Computed values

CuCdAlS<sub>3</sub> (#8) by GGA-PBEsol -> minimum optical phonon frequency ω<sub>min</sub> at the Γ point (imaginary modes negative) 58.65 1/cm, orientation-averaged linear thermal expansion coefficient α<sub>L</sub>(300 K) 5.689 ×10⁻⁶ K⁻¹, heat-capacity-weighted average of the mode Grüneisen parameters at room temperature 0.725, heat capacity C<sub>p</sub> at room temperature 133.62 J/(mol K), standard entropy at 298.15 K 183.12 J/(mol K)
LiPt<sub>2</sub> (#227) by r²SCAN -> distance to the convex hull 74 meV per atom, cohesive energy per atom 4.78 eV per atom, DOS at the Fermi level 0.35 per eV per atom, γ<sub>band</sub> 2.49 mJ/(mol K²), density 13.13 g cm⁻³, formation energy per atom including spin-orbit coupling -0.439 eV per atom